FeO₄Sr (P2₁/c), element: O by DFT-r2SCAN → surface V_O formation energy 1.36 eV